{"formula": "NbCuSi", "sg": "#129", "xc": "r2SCAN", "ρλ along the worst axis [×10⁻¹⁶ Ω m²]": 43.2}
{"formula": "Li2Ag(CO3)2", "sg": "P-1", "xc": "r2SCAN", "avg. Bader vol. (Li) [Å³]": 3.1, "avg. Bader vol. (Ag) [Å³]": 16.4, "avg. Bader vol. (C) [Å³]": 3.1, "avg. Bader vol. (O) [Å³]": 15.0}
{"formula": "FeCoNi₂", "sg": "#123", "xc": "r2SCAN", "K0 [GPa]": 210}
{"formula": "HfTa₄Fe₅", "sg": "#123", "xc": "r2SCAN", "μ_Hf [μB]": -0.30}
{"formula": "Sr₂Bi₂O₂S₃", "sg": "#12", "case": "bismuth vacancy, defect formation energy minimized over growth conditions", "xc": "r²SCAN with HSE06 band edges", "remark": "further charges may be stable", "formation energy at the VBM for charge state +3 [eV]": 1.23, "formation energy at the VBM for charge state +1 [eV]": 2.01, "formation energy at the VBM for charge state 0 [eV]": 3.36, "formation energy at the VBM for charge state -1 [eV]": 3.68, "formation energy at the VBM for charge state -2 [eV]": 4.41, "formation energy at the VBM for charge state -3 [eV]": 5.35}
{"formula": "BiP₂O₇", "sg": "#4", "xc": "r2SCAN", "number of electrons in occupied 6s states per Bi atom": 1.6, "occupied Bi 6s band center relative to the Fermi level [eV]": -8.46, "number of electrons in occupied 6p states per Bi atom": 1.1, "occupied Bi 6p band center relative to the Fermi level [eV]": -5.92, "number of electrons in occupied 3p states per P atom": 1.1, "occupied P 3p band center relative to the Fermi level [eV]": -5.93}
{"formula": "UIr₂Ge₂", "sg": "#139", "case": "ε_biax = +1% in the (001) plane", "xc": "PBEsol+SOC", "remark": "not the ground state; doubtful", "total magnetic moment per atom [μ_B/atom]": 0.31}
{"formula": "Ni₂Ag₃", "sg": "#166", "xc": "AM05", "density of electronic states g(E) within roughly 0.2 eV on either side of the Fermi level [states/eV per atom]": 0.862, "spin polarization near the Fermi level [%]": -37.18}